DFT results

F6 Fe1 K1 Na2 (space group C2/m); r²SCAN+U; unit cell volume (20 atoms): 328.0 Å³; volume per atom: 16.40 Å³
As1 B4 P2 Sb1 (space group Pm); DFT-PBEsol; unit cell volume (Z = 2): 215.2 Å³; volume per atom: 13.45 Å³